Calculations on a (001)-oriented surface of tetragonal Rh2SrSi2 (space group I4/mmm, tetragonal) with RPA, on RPBE's structures yield an adsorption energy of OH in the RPA of -1.49 eV, an adsorption energy of O in the RPA of -1.94 eV and an adsorption energy of O less that of OH in the RPA of -0.45 eV.